{"formula": "TlCl2", "sg": "I41/a", "xc": "r2SCAN", "density ρ [g/cm³]": 4.78, "energy relative to the most stable decomposition products [meV/atom]": -9, "cohesion energy [eV atom⁻¹]": 2.57, "experimental value": "density 4.64 g/cm³ (scheelite type)"}
{"formula": "tetragonal Co₅B₂P", "sg": "I4/mcm", "xc": "PBEsol", "density ρ [g/cm³]": 8.16, "D(E_F) [per eV per atom]": 0.93}
{"formula": "monoclinic Li₄TmCuO₄ (lithium thulium copper oxide)", "sg": "C2/m", "xc": "r2SCAN", "density ρ [g/cm³]": 5.49, "energy relative to the most stable decomposition products [meV/atom]": 98}
{"formula": "CuCo3PtCrS8", "sg": "Cm", "xc": "r2SCAN", "density ρ [g/cm³]": 5.43, "energy relative to the most stable decomposition products [meV/atom]": 21, "cohesion energy [eV atom⁻¹]": 4.24}
{"formula": "tetragonal Ac₃CmBi₄", "sg": "I4/mmm", "xc": "r2SCAN", "density ρ [g/cm³]": 9.30, "energy relative to the most stable decomposition products [meV/atom]": 31, "cohesion energy [eV atom⁻¹]": 4.12, "D(E_F) [per eV per atom]": 0.02}
{"formula": "triclinic TlMnO₄H₃", "sg": "P1̄", "xc": "r²SCAN+U+rVV10", "density ρ [g/cm³]": 5.42, "energy relative to the most stable decomposition products [meV/atom]": 10}
{"formula": "hexagonal intermetallic Hf₅CoBi₃", "sg": "P6₃/mcm", "xc": "r2SCAN", "density ρ [g/cm³]": 13.67, "energy relative to the most stable decomposition products [meV/atom]": 108, "cohesion energy [eV atom⁻¹]": 5.02, "D(E_F) [per eV per atom]": 0.70}
{"formula": "tetragonal Co₂Cs₂Te₂Cl", "sg": "I4/mmm", "xc": "r²SCAN+rVV10", "density ρ [g/cm³]": 5.51, "energy relative to the most stable decomposition products [meV/atom]": 91, "cohesion energy [eV atom⁻¹]": 3.49, "D(E_F) [per eV per atom]": 0.23}